Calculated properties

* AsCu₃Se₄ (P4̄3m, no. 215), (110) surface: BEEF-vdW, on RPBE's structures BEEF-vdW hydrogen adsorption energy E_ads -0.07 eV, E_ads of CO (BEEF-vdW) -0.52 eV, difference in adsorption energies (H minus CO) at the BEEF-vdW level 0.45 eV